{"compound": "orthorhombic holmium chromite", "method": "r²SCAN+U", "max. spin moment in a sphere (excl. 4f moments) [Bohr magnetons]": 2.37, "average spin splitting in the highest 1 eV of occupied states [eV]": 0.021, "mean spin splitting ⟨ΔE_s⟩ of the empty bands (lowest 1 eV) [eV]": 0.014, "ΔE (lowest non-altermagnetic order minus lowest altermagnetic order) [meV per magnetic atom]": 2.7}
{"compound": "Dy₆Co₂Al", "space_group": "Immm, #71", "method": "r²SCAN", "max. spin moment in a sphere (excl. 4f moments) [Bohr magnetons]": 0.80}